{"formula": "Y2Zn17", "sg": "R-3m", "xc": "AM05", "unit cell volume (hexagonal axes) [Å³]": 837.0, "number of formula units Z": 3}
{"formula": "CeCr2VO6", "sg": "R3", "xc": "r²SCAN+U", "cell volume V (hexagonal axes, 30 atoms) [Å³]": 330.3}
{"formula": "TaSbV2O10", "sg": "P4", "xc": "PBEsol", "volume of the conventional unit cell (14 atoms) [Å³]": 177.5}
{"formula": "CaTa2Sb2O11", "sg": "Cm", "xc": "SevenNet-0 (machine-learned potential)", "volume of the unit cell [Å³]": 494.9, "number of atoms in the cell": 32, "volume per atom [Å³]": 15.47}
{"formula": "Hf3MnFe8", "sg": "R3m", "xc": "r2SCAN", "volume of the conventional unit cell (hexagonal axes) [Å³]": 504.7, "number of formula units Z": 3, "volume per atom [Å³]": 14.02}
{"formula": "HfTiNbC3", "sg": "I4mm", "xc": "MS-PBEl", "unit cell volume (Z = 2) [Å³]": 135.8}
{"formula": "SrNi2Si2", "sg": "I4/mmm", "xc": "PBE", "unit cell volume (Z = 2) [Å³]": 168.4, "volume per atom [Å³]": 16.84}
{"formula": "AuTh2N2", "sg": "P-3m1", "xc": "r2SCAN", "volume of the unit cell [Å³]": 104.2, "number of atoms in the cell": 5}
{"formula": "MnAl2", "sg": "P4/mmm", "xc": "PET-OMat-S (machine-learned potential)", "conventional cell volume (Z = 1) [Å³]": 48.02}
{"formula": "Ni2Li", "sg": "P-3m1", "xc": "r²SCAN+rVV10", "conventional cell volume (Z = 1) [Å³]": 32.72}
{"formula": "YPb2BiO6", "sg": "C2/m", "xc": "PBEsol", "volume of the conventional unit cell [Å³]": 300.4, "number of formula units Z": 2, "volume per atom [Å³]": 15.02}
{"formula": "Ta2MnVPt4", "sg": "Cmmm", "xc": "r2SCAN", "cell volume V [Å³]": 243.0, "number of formula units Z": 2}
{"formula": "GeSi3O8", "sg": "P3", "xc": "r2SCAN", "cell volume [Å³]": 193.9, "number of formula units Z": 1}
{"formula": "MoO2(NO3)2 (molybdenyl nitrate)", "sg": "P2_1/c", "xc": "r²SCAN+rVV10", "unit cell volume [Å³]": 579.9, "number of atoms in the cell": 44}
{"formula": "Hf7Sn2N6", "sg": "P-6m2", "xc": "r2SCAN", "conventional cell volume [Å³]": 208.5, "number of atoms in the cell": 15, "volume per atom [Å³]": 13.90}
{"formula": "hexagonal cadmium selenide", "xc": "PBE+D3(BJ)", "cell volume V (Z = 2) [Å³]": 114.6, "volume per atom [Å³]": 28.66}
{"formula": "ordered Hf0.5Zr0.5GeO4", "sg": "I-4m2", "xc": "MACE-MPA-0 (machine-learned potential)", "cell volume [Å³]": 288.9, "number of atoms in the cell": 24}
{"formula": "ordered K0.5Li0.5AuS", "sg": "Amm2", "xc": "PBE", "unit cell volume (12 atoms) [Å³]": 319.1, "volume per atom [Å³]": 26.59}
{"formula": "Cs2Ga2Bi2O", "sg": "C2/m", "xc": "r²SCAN+rVV10", "unit cell volume (14 atoms) [Å³]": 438.6}
{"formula": "Pb2HgSn3S6", "sg": "C2/m", "xc": "PBEsol", "conventional cell volume (24 atoms) [Å³]": 582.9}
{"formula": "ordered Sr0.5Ca0.5TiO3", "sg": "R3", "xc": "r2SCAN", "conventional cell volume (hexagonal axes, 30 atoms) [Å³]": 350.1}
{"formula": "BaSn2", "sg": "Pnma", "xc": "PET-OMAD-S (machine-learned potential)", "volume of the unit cell (24 atoms) [Å³]": 836.3}
{"formula": "Ba4SeSH4", "sg": "Cmmm", "xc": "LDA", "unit cell volume (20 atoms) [Å³]": 439.6}
{"formula": "Bi2Se3", "sg": "R-3c", "xc": "r2SCAN", "unit cell volume (hexagonal axes, 30 atoms) [Å³]": 944.4, "volume per atom [Å³]": 31.48}
{"formula": "MgBeSi2O3N2", "sg": "P6_3/mmc", "xc": "r2SCAN", "volume of the unit cell [Å³]": 173.9, "number of atoms in the cell": 18, "volume per atom [Å³]": 9.660}
{"formula": "BaPd2Sn2", "sg": "P4/nmm", "xc": "PET-MAD-S 1.6 (machine-learned potential)", "unit cell volume [Å³]": 246.1, "number of atoms in the cell": 10, "volume per atom [Å³]": 24.61}
{"formula": "Hf3ZrO8", "sg": "P-42m", "xc": "SevenNet-l3i5 (machine-learned potential)", "conventional cell volume [Å³]": 136.6, "number of formula units Z": 1}
{"formula": "K2LaYO4", "sg": "P2/m", "xc": "CAM-B3LYP", "unit-cell volume (Z = 1) [Å³]": 139.3}
{"formula": "TaMo2N3", "sg": "P-6m2", "xc": "PBE", "unit cell volume [Å³]": 62.28, "number of atoms in the cell": 6, "volume per atom [Å³]": 10.38}
{"formula": "In2Ga2S5Se", "sg": "C2", "xc": "MACE-MPA-0 (machine-learned potential)", "cell volume V [Å³]": 426.2, "number of formula units Z": 2}
{"formula": "RhAl3", "sg": "Pm-3m", "xc": "PET-OMAD-S (machine-learned potential)", "unit cell volume [Å³]": 56.91, "number of formula units Z": 1}
{"formula": "C12H30Cl3CoN6", "sg": "R-3", "xc": "r²SCAN+rVV10", "unit cell volume (hexagonal axes) [Å³]": 1310, "number of formula units Z": 3}